{"formula": "TlSrHg2", "sg": "Fm-3m", "xc": "PBEsol", "remark": "doubtful", "unit cell volume [Å³]": 426.6, "number of atoms in the cell": 16}
{"formula": "Mg5SSeTe3", "sg": "R3m", "xc": "r²SCAN", "unit cell volume (hexagonal axes, 30 atoms) [Å³]": 894.9, "volume per atom [Å³]": 29.83}
{"formula": "Rb6IF12", "sg": "R-3", "xc": "r²SCAN", "unit cell volume (hexagonal axes, 57 atoms) [Å³]": 1407}
{"formula": "ThGeO4", "sg": "I4_1/a, no. 88", "xc": "r2SCAN+D3(BJ)-ATM", "unit cell volume [Å³]": 304.9, "number of formula units Z": 4}
{"formula": "Ta5NbS8", "sg": "Pm", "xc": "r²SCAN", "unit cell volume (14 atoms) [Å³]": 269.8}
{"formula": "SnGe4C", "sg": "I-4m2, no. 119", "xc": "PET-OMat-S (machine-learned potential)", "unit cell volume (12 atoms) [Å³]": 254.9}
{"formula": "CsNdTi2O6", "sg": "P4/mmm, no. 123", "xc": "MACE-MPA-0 (machine-learned potential)", "unit cell volume (Z = 1) [Å³]": 126.8}
{"formula": "TiSnO", "sg": "P3m1", "xc": "PBE", "unit cell volume (Z = 1) [Å³]": 61.53}
{"formula": "Cu2NiSn", "sg": "R3m, no. 160", "xc": "HSE06", "unit cell volume (hexagonal axes, 24 atoms) [Å³]": 329.6, "volume per atom [Å³]": 13.73}
{"formula": "MgZnO2", "sg": "R-3m, no. 166", "xc": "MACE-MPA-0 (machine-learned potential)", "unit cell volume (hexagonal axes) [Å³]": 118.8, "number of formula units Z": 3}
{"formula": "Tl2BiF5", "sg": "Amm2, no. 38", "xc": "r2SCAN+rVV10", "unit cell volume (Z = 2) [Å³]": 293.6, "volume per atom [Å³]": 18.35}
{"formula": "BaCu2Ge", "sg": "Pmmn, no. 59", "xc": "r²SCAN", "unit cell volume [Å³]": 173.8, "number of formula units Z": 2}
{"formula": "InGa3BAs5", "sg": "Cm, no. 8", "xc": "PET-MAD-S 1.6 (machine-learned potential)", "unit cell volume [Å³]": 433.5, "number of formula units Z": 2, "volume per atom [Å³]": 21.68}
{"formula": "InGa3SbAs3", "sg": "Pm, no. 6", "xc": "SG4", "unit cell volume (8 atoms) [Å³]": 202.5}
{"formula": "BaSrCuAsO", "sg": "Cm", "xc": "r²SCAN", "unit cell volume (Z = 8) [Å³]": 915.8}
{"formula": "Hf9Zr4Fe23", "sg": "Amm2, no. 38", "xc": "r²SCAN", "unit cell volume [Å³]": 1081, "number of formula units Z": 2, "volume per atom [Å³]": 15.01}
{"formula": "W2ZnC", "sg": "R-3m, no. 166", "xc": "r²SCAN", "unit cell volume (hexagonal axes) [Å³]": 156.0, "number of formula units Z": 3}
{"formula": "Ca12Al14O33", "sg": "I-4, no. 82", "xc": "optB88-vdW", "unit cell volume (Z = 2) [Å³]": 1733}
{"formula": "CsMoF4", "sg": "P1, no. 1", "xc": "r²SCAN", "unit cell volume [Å³]": 252.0, "number of atoms in the cell": 12, "volume per atom [Å³]": 21.00}
{"formula": "K2NiBr6", "sg": "Fm-3m, no. 225", "xc": "r2SCAN+U+rVV10", "unit cell volume [Å³]": 1002, "number of atoms in the cell": 36}
{"formula": "MoFeAs", "sg": "Pnma, no. 62", "xc": "r²SCAN", "unit cell volume [Å³]": 163.0, "number of atoms in the cell": 12}
{"formula": "HfTa2VC3", "sg": "R3m", "xc": "SevenNet-l3i5 (machine-learned potential)", "unit cell volume (hexagonal axes) [Å³]": 260.3, "number of atoms in the cell": 21}
{"formula": "Cs3KP2O6F2", "sg": "Pmn21", "xc": "PBEsol", "unit cell volume (28 atoms) [Å³]": 539.7}
{"formula": "ZrRuRhGa", "sg": "F-43m", "xc": "BEEF-vdW", "unit cell volume (16 atoms) [Å³]": 253.0}